Simulation summary

At the r2SCAN+rVV10 level, Ti3AlC2 (0001) [P6_3/mmc]/SmRh (111) [Pm-3m] shows a work of separation per unit area of 3.52 J/m^2, a minimum interfacial distance of 2.39 Å and a Φ(Ti3AlC2) − Φ(SmRh) of 0.61 eV.